First-principles data

HISS gives a neutral Cr-site vacancy in TiTaCr₄ (#216) (supercell of 24 atoms) a density of states within about 0.4 eV of the Fermi level of 0.487 states/eV per atom.